[r2SCAN] LaInTeO6 in P312: powder SHG coefficient = 0.53 pm/V, max. d_SHG (all polarizations parallel) = 0.77 pm/V, Miller coefficient = 0.027 pm/V
[r2SCAN] Ag₂CaSiS₄ in I222: powder SHG coefficient = 1.99 pm/V, max. d_SHG (all polarizations parallel) = 2.72 pm/V, Miller coefficient = 0.016 pm/V
[r2SCAN] ordered BaSr₁.₅Ca₀.₅MgSi₂O₈ in Pm: powder SHG coefficient = 0.08 pm/V, max. d_SHG (all polarizations parallel) = 0.12 pm/V, Miller coefficient = 0.008 pm/V
[r2SCAN] TaSc₃O₇ in C222₁: powder SHG coefficient = 0.16 pm/V, max. d_SHG (all polarizations parallel) = 0.22 pm/V, Miller coefficient = 0.003 pm/V